According to r²SCAN with HSE06 band edges, La on Ca's site in CaAgScS3 (P21/m) (in the growth that favours it most) has a formation energy ΔEf with the Fermi level at the center of the bandgap of 0.25 eV. At the r²SCAN level, ruthenium-99 Mössbauer spectra of Nb6MoRu5 (Immm, #71) shows a mean IS (vs. metallic Ru) of 0.03 mm/s.